Calculations on ZrPtSn (F-43m) with DFT-r2SCAN yield a volume of the unit cell of 259.4 Å³ and a number of atoms in the cell of 12.

Calculations on In2AlPdPt2Zr3 (Amm2) with DFT-r2SCAN yield a conventional cell volume (Z = 2) of 340.5 Å³.

Calculations on DyMgAg (P-62m) with DFT-r2SCAN yield a volume of the conventional unit cell of 208.7 Å³ and a number of formula units Z of 3.

With DFT-r2SCAN, we obtain for Co5FeGe3 (P6_3/mcm) a unit cell volume of 209.5 Å³ and a number of atoms in the cell of 18.